First-principles data

compound; space group; system; functional; remark; q_min (most negative stable charge) [e]
monoclinic ZrO2; P21/c; C on O's site next to N on O's site; hybrid DFT (HSE06); "a level of C_O–N_O may be missing; shallow levels aren't counted"; -3
zinc-blende SiGe; F-43m; C on Si's site next to a vacancy of Si, an ordered alloy; hybrid DFT (HSE06); "C_Si–v_Si(-2) can rearrange into a lower defect; C_Si–v_Si can rearrange into a lower defect; shallow levels aren't counted"; -2
2H-S₂W; -; C substituting for S next to O substituting for S; hybrid DFT (HSE06); shallow levels aren't counted; -2
beta-Si3N4; P63/m; Al on Si's site next to B on Si's site; hybrid DFT (HSE06); shallow levels aren't counted; -2
β-Ga₂O₃; C2/m; Ca substituting for Ga next to Mg substituting for Ga; hybrid DFT (HSE06); shallow levels aren't counted; -2